Calculations on CsMoP$_2$O$_7$ (space group P2$_1$/c) with DFT-HSE06 yield a maximum absolute local magnetic moment on Mo (atomic-sphere integration) of 1.75 μ_B.
Calculations on Ag$_3$Mg$_4$Mo$_6$O$_{24}$ (space group P$\bar{1}$) with DFT-HSE06 yield a maximum absolute local magnetic moment on Ag (atomic-sphere integration) of 0.19 μ_B.
With DFT-HSE06, we obtain for ZnFeVO$_4$ (space group C2/m) a maximum absolute local magnetic moment on Fe (atomic-sphere integration) of 4.03 μ_B, a maximum absolute local magnetic moment on V (atomic-sphere integration) of 1.52 μ_B and a maximum absolute local magnetic moment on O (atomic-sphere integration) of 0.20 μ_B.
Calculations on KCaTiBr$_6$ (space group C2/c) with DFT-HSE06 yield a maximum absolute local magnetic moment on Ti (atomic-sphere integration) of 0.88 μ_B.
With DFT-HSE06, we obtain for Sr$_9$Ni$_7$O$_{21}$ (space group P1) a maximum absolute local magnetic moment on Ni (atomic-sphere integration) of 1.69 μ_B.
With DFT-HSE06, we obtain for MnNb$_4$O$_{12}$ (space group P1) a maximum absolute local magnetic moment on Mn (atomic-sphere integration) of 2.57 μ_B.
Calculations on Ag₃IrI₂F₆ (space group No. 12) with DFT-HSE06 yield a maximum absolute local magnetic moment on Ir (atomic-sphere integration) of 0.87 μ_B and a maximum absolute local magnetic moment on F (atomic-sphere integration) of 0.12 μ_B.